Task: estimate the DFT-r2SCAN result for Al2Ag3Yb (Cmmm, No. 65).
Answer: cell volume V 230.5 Å³, number of formula units Z 2 and volume per atom 19.21 Å³